Computed values

CaGe2IrRu (I-4m2, #119) / HSE06 (remark: without LO-TO splitting) / highest phonon wavenumber at q = 0 (without LO–TO splitting): 280 1/cm
Al3Ga2Hg3Pd (P-62m, #189) / r2SCAN / lowest ω_opt(Γ) (< 0 if imaginary): 29.74 1/cm